{"compound": "Cu13CrGe3S16", "space_group": "P-43n", "method": "DFT-r2SCAN", "plasma frequency [eV]": 1.18, "rms Fermi velocity [×10⁵ m/s]": 1.73, "resistivity times mean free path [×10⁻¹⁶ Ω m²]": 75.2, "spin polarisation of current [%]": -76}
{"compound": "ordered Hg0.5Zn0.5Se", "space_group": "#31", "method": "r2SCAN+rVV10", "field gradient Vzz (Zn) [×10²¹ V/m²]": -0.84, "field gradient's asymmetry (Zn)": 0.70, "quadrupole coupling size (Zn) [MHz]": 2.49, "highest NQR line (Zn) [MHz]": 0.691}
{"compound": "MnPt2Zn8", "space_group": "#71", "method": "DFT-r2SCAN", "formation energy [eV/atom]": -0.3}
{"compound": "Au10Zn6Ga", "space_group": "#162", "method": "DFT-r2SCAN", "interband ε2 (3 eV)": 7.4, "interband ε2 (5 eV)": 4.0}
{"compound": "Rb2(AsF6)F2", "space_group": "#12", "method": "DFT-r2SCAN", "electron density of states mass [m_e]": 28, "effective density of conduction states at 300 K [per cm³]": 3.8e+21, "distance to the next conduction band of its spin [eV]": 2.88, "distance to the conduction bottom of the other spin [eV]": 2.89, "hole density of states mass [m_e]": 24, "effective density of valence states at 300 K [per cm³]": 2.9e+21}
{"compound": "MgFeP", "space_group": "#129", "method": "DFT-r2SCAN", "states at the Fermi level per eV per atom of its element (Fe 3d)": 0.087, "states at the Fermi level per eV per atom of its element (P 3p)": 0.007}
{"compound": "LiYAuAl", "space_group": "#216", "method": "DFT-HSE06", "calculated band gap [eV]": 0.5}
{"compound": "ScAu3", "space_group": "#139", "method": "DFT-r2SCAN", "calculated band gap with spin-orbit coupling [eV]": 0.00}
{"compound": "Y3IrGa5", "space_group": "#189", "method": "DFT-r2SCAN", "states at the Fermi level [per eV per atom]": 0.29}
{"compound": "C5H12Br3Cu2N", "space_group": "#2", "method": "r2SCAN+rVV10", "bulk over shear modulus": 2.47, "longitudinal sound speed [km/s]": 2.87, "transverse sound speed [km/s]": 1.47, "mean sound speed [km/s]": 1.65, "Debye temperature [K]": 220, "minimum lattice thermal conductivity [W/(m K)]": 0.65}
{"compound": "Sr3CaHf4O12", "space_group": "#6", "method": "DFT-r2SCAN", "electron Frohlich coupling": 2.62, "electron polaron binding [meV]": 191, "electron polaron mass [m_e]": 1.3, "mean longitudinal polar phonon [meV]": 71}
{"compound": "crystalline Tc on amorphous ZrO2 with 2 O/nm² between them", "method": "r2SCAN with HSE06 band edges", "remark": "a learned potential made the glass; doubtful", "hole barrier [eV]": 3.646}
{"compound": "AgSn4", "space_group": "#125", "method": "DFT-r2SCAN", "electrons per atom (filled shells, Ag 4d)": 9.7, "band centre from the Fermi level (filled shells, Ag 4d) [eV]": -5.52, "electrons per atom (filled shells, Sn 5s)": 1.7, "band centre from the Fermi level (filled shells, Sn 5s) [eV]": -6.76, "electrons per atom (filled shells, Sn 5p)": 2.4, "band centre from the Fermi level (filled shells, Sn 5p) [eV]": -3.22}
{"compound": "Sr2TeI2", "space_group": "#164", "method": "B1WC", "calculated smallest direct gap [eV]": 4.138}
{"compound": "In3BP3Sb", "space_group": "#38", "method": "DFT-PBEsol", "lowest optical phonon at the zone centre (negative if imaginary) [cm⁻¹]": 49.27, "mean lattice thermal conductivity at 300 K [W/(m K)]": 17.20, "mean lattice thermal conductivity at 300 K with a single isotope of each element [W/(m K)]": 17.31}
{"compound": "Hf4NiAl", "space_group": "P4/mcc", "method": "DFT-r2SCAN", "lattice constant a [Å]": 6.598, "lattice constant c [Å]": 5.246, "density [g/cm³]": 11.63, "mean distance to the nearest neighbour [Å]": 2.688, "shortest distance between two atoms [Å]": 2.623}
{"compound": "C17H18O3S", "space_group": "#2", "method": "r2SCAN+rVV10", "electron mass (at 7° from a) [m_e]": 16, "electron mass (at 16° from [01−1]) [m_e]": 50}
{"compound": "NiV2Te5", "space_group": "#63", "method": "r2SCAN+rVV10", "quadrupole coupling size (V) [MHz]": 3.99, "highest NQR line (V) [MHz]": 0.853}
{"compound": "Sc4RuAg3", "space_group": "#123", "method": "DFT-r2SCAN", "volume [Å³/atom]": 19}
{"compound": "ScAu4Al3", "space_group": "#166", "method": "DFT-r2SCAN", "states at Fermi level with spin-orbit coupling [per eV per atom]": 0.36}
{"compound": "RuSe2", "space_group": "Pa-3", "method": "r2SCAN + SOC", "remark": "The undoped crystal's own electrons and holes change the coefficient by 10 μV/K or more up to 10¹⁹ per cm³ at 600 K and up to 10²⁰ at 900 K, and the second set's often at heavier doping and lower temperature too. Those values, of which some even have their sign reversed, hang on the gap, and on giving electrons and holes the same relaxation time. r2SCAN usually makes a gap too narrow. HSE06 gives these bands a gap of 1.24 eV", "undoped Seebeck coefficient (300 K) [μV/K]": -585, "undoped Seebeck coefficient (600 K) [μV/K]": -301, "undoped Seebeck coefficient (900 K) [μV/K]": -203}
{"compound": "Fe2MnSi", "space_group": "#225", "method": "DFT-r2SCAN", "bulk modulus [GPa]": 223}
{"compound": "orthorhombic Nb2C(100)/rhombohedral BaGeF6(11-20), coincidence cell 2", "method": "r2SCAN+rVV10", "shortest distance across [Å]": 2.34, "interface dipole [eV]": 0.514}
{"compound": "hexagonal MnNiGa", "method": "DFT-r2SCAN", "nearest neighbours (Ni–Ga) [Å]": 2.37, "nearest neighbours (Mn–Mn) [Å]": 2.66}